With PBEsol, we obtain for Y2O2Te in I4/mmm (-0.8% biaxial strain in the (110) plane) a wavenumber of the lowest-lying optical phonon at the Brillouin zone centre (negative if imaginary) of 73.09 cm^-1, an average lattice thermal conductivity at 300 K of 6.002 W/m-K, a lattice thermal conductivity perpendicular to the c axis at 300 K of 7.649 W/m-K and a Tr(κL)/3 at 300 K with zero isotopic mass variance of 6.056 W/m-K.

With PBEsol, we obtain for MoPt in Pmma a wavenumber of the lowest-lying optical phonon at the Brillouin zone centre (negative if imaginary) of 97.37 cm^-1.

With r2SCAN, we obtain for Sc4HfTiIr6 in C2/m a wavenumber of the lowest-lying optical phonon at the Brillouin zone centre (negative if imaginary) of 59.23 cm^-1.

With r2SCAN, we obtain for CsRb3Se2 in P-4m2 a wavenumber of the lowest-lying optical phonon at the Brillouin zone centre (negative if imaginary) of 44.30 cm^-1.

Calculations on Zr8Ru3Zn in P4/mmm with MACE-MPA-0 (machine-learned potential) yield a wavenumber of the lowest-lying optical phonon at the Brillouin zone centre (negative if imaginary) of 37.02 cm^-1.

Calculations on LiSc2NbO6 in R3 (+3% biaxial strain in the (0001) plane) with MACE-MPA-0 (machine-learned potential) yield a wavenumber of the lowest-lying optical phonon at the Brillouin zone centre (negative if imaginary) of 135.4 cm^-1.

Calculations on SrMgZn2Ge2 in P-3m1 (-2.4% biaxial strain in the (0001) plane) with HSE06 yield a wavenumber of the lowest-lying optical phonon at the Brillouin zone centre (negative if imaginary) of 57.84 cm^-1.

Calculations on V6RhGa in Pm-3 with HISS yield a wavenumber of the lowest-lying optical phonon at the Brillouin zone centre (negative if imaginary) of 131.7 cm^-1.

With PBEsol, we obtain for Ba2BiSbO6 in C2/m (+3% uniaxial strain along [100], other dimensions held) a wavenumber of the lowest-lying optical phonon at the Brillouin zone centre (negative if imaginary) of -31.31 cm^-1, an average ε∞ of 5.588 and a long-wavelength refractive index n∞ averaged over polarisation directions of 2.364.

Calculations on LaNi7O12 in Im-3 with CHGNet 0.3.0 (machine-learned potential) yield a wavenumber of the lowest-lying optical phonon at the Brillouin zone centre (negative if imaginary) of 75.58 cm^-1.

With PBEsol, we obtain for Zr3O2 in R-3c a wavenumber of the lowest-lying optical phonon at the Brillouin zone centre (negative if imaginary) of 145.7 cm^-1.

Calculations on Ag4TiTe4 in I-42m with PET-OMAD-S+D3(BJ) (machine-learned potential) yield a wavenumber of the lowest-lying optical phonon at the Brillouin zone centre (negative if imaginary) of 18.85 cm^-1.

With PBEsol, we obtain for LaAuO2 in R-3m a wavenumber of the lowest-lying optical phonon at the Brillouin zone centre (negative if imaginary) of 82.98 cm^-1.

Calculations on LiAuP2 in C2/m with PET-MAD-S 1.6 (machine-learned potential) yield a wavenumber of the lowest-lying optical phonon at the Brillouin zone centre (negative if imaginary) of 104.3 cm^-1.

Calculations on LiNa2BN2 in I4/mmm with LDA yield a wavenumber of the lowest-lying optical phonon at the Brillouin zone centre (negative if imaginary) of -173.4 cm^-1.

With HSE06, we obtain for Cd3Zn3S2Te4 in P3m1 (+2.25% shear strain between [1-100] and [0001]) a wavenumber of the lowest-lying optical phonon at the Brillouin zone centre (negative if imaginary) of 21.76 cm^-1.

With CHGNet 0.3.0 (machine-learned potential), we obtain for magnetite (Fe3O4) a wavenumber of the lowest-lying optical phonon at the Brillouin zone centre (negative if imaginary) of 69.88 cm^-1.

Calculations on La4CuZn in P4/mmm with PET-OMAD-S (machine-learned potential) (remark: doubtful: it relaxed to a cell whose proportions differ from the given one's by over 8%) yield a wavenumber of the lowest-lying optical phonon at the Brillouin zone centre (negative if imaginary) of 36.28 cm^-1.

With r2SCAN+D3(BJ), we obtain for wurtzite-derived Mg2PN3 (-0.5% uniaxial strain along [001]) a wavenumber of the lowest-lying optical phonon at the Brillouin zone centre (negative if imaginary) of 245.2 cm^-1, an average ε∞ of 3.956 and a long-wavelength refractive index n∞ averaged over polarisation directions of 1.989.

With vdW-DF-cx, we obtain for CS14 in R-3m (at 1.5 GPa) a wavenumber of the lowest-lying optical phonon at the Brillouin zone centre (negative if imaginary) of 47.58 cm^-1.

Calculations on MnCoZn4 in P4/mmm with PET-OMat-S (machine-learned potential) yield a wavenumber of the lowest-lying optical phonon at the Brillouin zone centre (negative if imaginary) of 72.92 cm^-1.

With PBEsol, we obtain for SrW2O6 in C2/m (-1.5% biaxial strain in the (001) plane) a wavenumber of the lowest-lying optical phonon at the Brillouin zone centre (negative if imaginary) of 108.7 cm^-1.

With PBEsol, we obtain for MgPt2Zn3 in P6/mmm a wavenumber of the lowest-lying optical phonon at the Brillouin zone centre (negative if imaginary) of 33.18 cm^-1.

With PET-MAD-S 1.6 (machine-learned potential), we obtain for Ru2Rh4In5Ga in I4mm a wavenumber of the lowest-lying optical phonon at the Brillouin zone centre (negative if imaginary) of 67.48 cm^-1.

With PBEsol, we obtain for V4GaGe in P4/mmm (+2% biaxial strain in the (001) plane, other dimensions held) a wavenumber of the lowest-lying optical phonon at the Brillouin zone centre (negative if imaginary) of 128.1 cm^-1.

With SevenNet-0 (machine-learned potential), we obtain for Ru4Cu3NiP4 in P-43m a wavenumber of the lowest-lying optical phonon at the Brillouin zone centre (negative if imaginary) of 62.00 cm^-1.

Calculations on Au2CdSnS4 in I-42m with PBEsol+D3(BJ) yield a wavenumber of the lowest-lying optical phonon at the Brillouin zone centre (negative if imaginary) of -38.61 cm^-1.

Calculations on Ga4As3Sb in P-4m2 with PBEsol yield a wavenumber of the lowest-lying optical phonon at the Brillouin zone centre (negative if imaginary) of 51.73 cm^-1, an average lattice thermal conductivity at 300 K of 20.62 W/m-K, a lattice thermal conductivity perpendicular to the c axis at 300 K of 22.14 W/m-K, a phonon thermal conductivity along the c-axis at 300 K of 17.59 W/m-K and a Tr(κL)/3 at 300 K with zero isotopic mass variance of 20.98 W/m-K.

Calculations on Sc6Al2NO in Fm-3m with HSE06 yield a wavenumber of the lowest-lying optical phonon at the Brillouin zone centre (negative if imaginary) of 124.5 cm^-1.

With MACE-MPA-0 (machine-learned potential), we obtain for Ca2SnGeSe4 in P2/m (-0.75% biaxial strain in the (001) plane) a wavenumber of the lowest-lying optical phonon at the Brillouin zone centre (negative if imaginary) of -44.65 cm^-1.

With PET-MAD-S 1.6 (machine-learned potential), we obtain for Zr2TiCu in P4/mmm (remark: doubtful: it relaxed to a cell whose proportions differ from the given one's by over 8%) a wavenumber of the lowest-lying optical phonon at the Brillouin zone centre (negative if imaginary) of 118.2 cm^-1.

Calculations on N2SeS2O2 in C2/c with r2SCAN+D3(BJ) yield a wavenumber of the lowest-lying optical phonon at the Brillouin zone centre (negative if imaginary) of 29.35 cm^-1.